Computed values

| compound | functional | remark | pressure [GPa] |
|---|---|---|---|
| non-crystalline C₆₃B₂₀N₁₇ (mass density 2.877 g cm⁻³) | r2SCAN+rVV10 | a learned potential made the glass | 8.6 |